First-principles data

When La2MnPd3P4 (space group P-4m2) is calculated with HSE06 (remark: not the ground state), the total spin moment is 4.4 μB/formula unit.
We ran r2SCAN on Cs2V2O3F2 (space group C2/m) and found that its total spin moment is 0.00 μB per formula unit.
When Nb<sub>5</sub>Si<sub>3</sub> (space group I4/mcm, No. 140) is calculated with r2SCAN, the total magnetic moment is 0.00 μB/formula unit.
When stannite-type CoCu<sub>2</sub>GeSe<sub>4</sub> is calculated with r2SCAN, the net magnetic moment is 0.00 μB/formula unit.
We ran r2SCAN on Zn<sub>3</sub>Ni<sub>13</sub>Tm<sub>6</sub> (space group R-3m, No. 166) (remark: 4f moments left out) and found that its net moment is 0.00 μB/formula unit.
When PbAuPr (space group P6<sub>3</sub>mc, No. 186) is calculated with WC (remark: another spin order may be lower), the net moment per formula unit is 2.54 μB.
When Al<sub>2</sub>FeCl<sub>8</sub> (space group C2/m, No. 12) is calculated with r2SCAN+rVV10, the magnetic moment is 0.00 μB/formula unit.
When VRuO3 (space group R3c) is calculated with r2SCAN (remark: another spin order may be lower), the M<sub>tot</sub> per f.u. is 1.0 Bohr magnetons.
We ran r2SCAN on NiPd5 (space group Cmmm) and found that its M<sub>tot</sub> per f.u. is 2.75 Bohr magnetons.
When ZnAgF<sub>5</sub> (space group P-1, No. 2) is calculated with r2SCAN, the total spin moment per formula unit is 0.00 μB.
When CuGdKO<sub>3</sub> (space group C2/m, No. 12) is calculated with r2SCAN+U+rVV10, the magnetic moment per formula unit is 0.00 μB.
When NiPtBa<sub>2</sub>O<sub>6</sub> (space group Fm-3m, No. 225) is calculated with HSE12, the total spin moment is 4.0 μB per formula unit.